Computed values

crystal; space group; theory; result
hexagonal delafossite CuScO2; -; mBEEF; "unit-cell volume (Z = 2) 104.4 Å³; volume per atom 13.05 Å³"
AuPdSn2; P-3m1; PET-OMat-S (machine-learned potential); "unit-cell volume 88.62 Å³; number of formula units Z 1"
Mg5Sr; P6/mmm; r²SCAN; unit-cell volume (6 atoms) 167.3 Å³
TaMoC2; Imm2; PBE; "unit-cell volume 87.38 Å³; number of atoms in the cell 8; volume per atom 10.92 Å³"
BaMg11Al; C2/m; r²SCAN; "unit-cell volume (26 atoms) 640.6 Å³; volume per atom 24.64 Å³"
AlTaTiN; P-6m2; PET-MAD-S 1.6 (machine-learned potential); "unit-cell volume 107.6 Å³; number of atoms in the cell 8; volume per atom 13.45 Å³"
Nb2Ta2CN3; I4/mmm; PBEsol; "unit-cell volume 169.6 Å³; number of formula units Z 2"
TlK; P-6; r²SCAN; unit-cell volume (24 atoms) 1015 Å³